DFT results

Q: What does r2SCAN+rVV10 give for monoclinic C$_5$H$_{10}$F$_2$N$_2$ (space group C2/c)?
A: The N-site V$_{zz}$ is -11.8 ×10²¹ V/m², the EFG asymmetry (N) is 0.07, the N quadrupolar coupling constant C$_Q$ (absolute value) is 5.83 MHz, the highest pure quadrupole resonance frequency of nitrogen is 4.48 MHz, the F-site V$_{zz}$ is 26.2 ×10²¹ V/m² and the EFG asymmetry (F) is 0.04.

Q: What does r2SCAN+rVV10 give for YbBr2 (space group Pbcn)?
A: The Yb-site V$_{zz}$ is -0.81 ×10²¹ V/m², the EFG asymmetry (Yb) is 0.76, the Br-site V$_{zz}$ is -10.1 ×10²¹ V/m², the EFG asymmetry (Br) is 0.63, the Br quadrupolar coupling constant C$_Q$ (absolute value) is 75.7 MHz and the highest pure quadrupole resonance frequency of bromine is 40.2 MHz.

Q: What does r²SCAN give for monoclinic La$_4$CoGa (space group C2/c)?
A: The Co-site V$_{zz}$ is 7.04 ×10²¹ V/m², the EFG asymmetry (Co) is 0.93, the Co quadrupolar coupling constant C$_Q$ (absolute value) is 71.5 MHz, the highest pure quadrupole resonance frequency of cobalt is 13.9 MHz, the Ga-site V$_{zz}$ is 5.06 ×10²¹ V/m² and the EFG asymmetry (Ga) is 0.39.

Q: What does r²SCAN give for genthelvite (Zn$_4$Be$_3$Si$_3$O$_{12}$S)?
A: The Zn-site V$_{zz}$ is -1.77 ×10²¹ V/m², the EFG asymmetry (Zn) is 0.00, the Zn quadrupolar coupling constant C$_Q$ (absolute value) is 5.23 MHz, the highest pure quadrupole resonance frequency of zinc is 1.57 MHz, the Be-site V$_{zz}$ is 0.00 ×10²¹ V/m² and the Si-site V$_{zz}$ is 0.33 ×10²¹ V/m².